DFT results

crystal, symmetry, theory, laser power converter efficiency at a wavelength of 638 nm [%], fill factor under 638 nm laser illumination [%], short-circuit responsivity under a 638 nm laser [mA/W], PV cell open circuit voltage under laser light (λ = 638 nm) [V]
tetragonal TlInTe2, I4/mcm, "a photovoltaic cell's simulation (drift-diffusion, with HSE06's gap and AMSET on r2SCAN's bands)", 16.74, 72, 500, 0.47